DFT results

L12 FePd3 / r²SCAN / rms displacement along one axis at 0 K (Fe): 0.044 Å / rms displacement along one axis at 0 K (Pd): 0.036 Å
Zr5ZnSb3 (space group P6_3/mcm) / r²SCAN / rms displacement along one axis at 0 K (Zr): 0.036 Å / rms displacement along one axis at 0 K (Zn): 0.042 Å / rms displacement along one axis at 0 K (Sb): 0.034 Å
CuAlCr4Se8 (space group F-43m) / r²SCAN / rms displacement along one axis at 0 K (Cu): 0.049 Å / rms displacement along one axis at 0 K (Al): 0.050 Å / rms displacement along one axis at 0 K (Cr): 0.042 Å / rms displacement along one axis at 0 K (Se): 0.040 Å
Cs2AgPbF6 (space group Fm-3m) / r²SCAN / rms displacement along one axis at 0 K (Cs): 0.049 Å / rms displacement along one axis at 0 K (Ag): 0.040 Å / rms displacement along one axis at 0 K (Pb): 0.035 Å / rms displacement along one axis at 0 K (F): 0.082 Å
potassium heptafluoroniobate(V) (K2NbF7) (space group P2_1/c) / r²SCAN / rms displacement along one axis at 0 K (K): 0.063 Å / rms displacement along one axis at 0 K (Nb): 0.040 Å / rms displacement along one axis at 0 K (F): 0.073 Å
Ba2NiIrO6 (space group Fm-3m) / r2SCAN+U / rms displacement along one axis at 0 K (Ba): 0.034 Å / rms displacement along one axis at 0 K (Ni): 0.040 Å / rms displacement along one axis at 0 K (Ir): 0.025 Å / rms displacement along one axis at 0 K (O): 0.058 Å
CoPS (space group Pbca) / r²SCAN / rms displacement along one axis at 0 K (Co): 0.034 Å / rms displacement along one axis at 0 K (P): 0.041 Å / rms displacement along one axis at 0 K (S): 0.042 Å
InCrTeO6 (space group P-31c) / r2SCAN+U / rms displacement along one axis at 0 K (In): 0.032 Å / rms displacement along one axis at 0 K (Cr): 0.035 Å / rms displacement along one axis at 0 K (Te): 0.027 Å / rms displacement along one axis at 0 K (O): 0.052 Å
Mn2In2O7 (space group Fd-3m) / r2SCAN+U / rms displacement along one axis at 0 K (Mn): 0.034 Å / rms displacement along one axis at 0 K (In): 0.036 Å / rms displacement along one axis at 0 K (O): 0.054 Å
TiP-type zirconium monoarsenide / r²SCAN / rms displacement along one axis at 0 K (Zr): 0.036 Å / rms displacement along one axis at 0 K (As): 0.037 Å
ScIn2VO6 (space group R3) / r2SCAN+U / rms displacement along one axis at 0 K (Sc): 0.040 Å / rms displacement along one axis at 0 K (In): 0.033 Å / rms displacement along one axis at 0 K (V): 0.037 Å / rms displacement along one axis at 0 K (O): 0.055 Å
Mg2Mn2Ta2O9 (space group P-3c1) / r2SCAN+U / rms displacement along one axis at 0 K (Mg): 0.050 Å / rms displacement along one axis at 0 K (Mn): 0.043 Å / rms displacement along one axis at 0 K (Ta): 0.028 Å / rms displacement along one axis at 0 K (O): 0.054 Å
Ag2MnSnS4 (space group I-42m) / r²SCAN / rms displacement along one axis at 0 K (Ag): 0.058 Å / rms displacement along one axis at 0 K (Mn): 0.053 Å / rms displacement along one axis at 0 K (Sn): 0.041 Å / rms displacement along one axis at 0 K (S): 0.056 Å
gadolinium disulfide (GdS2) (space group P2_1/c) / r²SCAN / rms displacement along one axis at 0 K (Gd): 0.035 Å / rms displacement along one axis at 0 K (S): 0.051 Å
HfF4 (space group C2/c) / r²SCAN / rms displacement along one axis at 0 K (Hf): 0.026 Å / rms displacement along one axis at 0 K (F): 0.061 Å
Sc2Rh4ZnGa (space group P4/mmm) / r²SCAN / rms displacement along one axis at 0 K (Sc): 0.043 Å / rms displacement along one axis at 0 K (Rh): 0.035 Å / rms displacement along one axis at 0 K (Zn): 0.041 Å / rms displacement along one axis at 0 K (Ga): 0.040 Å